DFT results

r2SCAN+rVV10 gives the NiSi2 (111)/KNdTe2 (10-14) interface (remark: this method failed a lab check: work of separation) an ideal work of separation of 0.67 J m-2.
r2SCAN+rVV10 gives the ScSi (010)/Cu3Au (110) interface an ideal work of separation of 3.02 J m-2, a shortest interatomic distance across the interface of 2.31 angstrom and a Φ(film) − Φ(substrate) of -1.81 eV.
r2SCAN+rVV10 gives the Cu2MgSiS4 (010)/PbZrO3 (011) interface an ideal work of separation of 0.599 J m-2, a shortest interatomic distance across the interface of 1.89 angstrom and an interfacial dipole energy of 0.877 eV.
r2SCAN+rVV10 gives the TiB (001)/NdCd (100) interface an ideal work of separation of 3.08 J m-2 and a shortest interatomic distance across the interface of 2.33 angstrom.